Simulation summary

IrAsS3 [Pnma]; r²SCAN; volume 22.4 Å^3/atom
actinium niobium oxide (Ac5Nb2O12) [C2/m]; r²SCAN; E_form -3.48 eV atom⁻¹
intermetallic ZrPtAl [P-62m]; r²SCAN; λ 0.55; relative contribution of the three lowest phonon branches to λ 37 %; SC transition temperature (Tc) 1.5 K; anisotropic superconducting transition temperature 1.6 K; superconducting transition temperature from the McMillan formula 1.7 K; Allen–Dynes Tc 1.7 K
copper palladium telluride (CuPd2Te4) [C2/m]; r²SCAN; theoretical band gap in the presence of spin-orbit coupling 0.00 eV
Cu2GaAlSe4 [I-42m]; r²SCAN (remark: signs depend on the cell's orientation); piezoelectric coefficient d14 0.2 pC/N; piezoelectric coefficient d36 0.6 pC/N
PbPO2Br [I4mm]; GGA-PBEsol; softest optical mode frequency at q = 0 (negative if unstable) -530.0 cm⁻¹; ε∞ (isotropic average) 9.298; isotropically averaged refractive index n(λ → ∞) 3.049
intermetallic Zr2MnFe [Fm-3m]; r²SCAN; plasma frequency 5.29 eV; rms electron group velocity at EF 4.22 ×10⁵ m/s; ρ·λ 8.09 ×10⁻¹⁶ Ω m²; transport spin polarization 14 %
palladium vanadium telluride (PdVTe6) [P-1]; r²SCAN+rVV10; ρ × λ (worst axis) 55.5 ×10⁻¹⁶ Ω m²